Calculations on tetragonal ZnNi2O4 (space group I4_1/a) with GGA-PBEsol yield a cell volume V of 271.6 Å³ and a number of atoms in the cell of 28.